First-principles data

r²SCAN+U run on CoNb2O6 in Pbcn finished: total magnetic moment = 3.00 μB/formula unit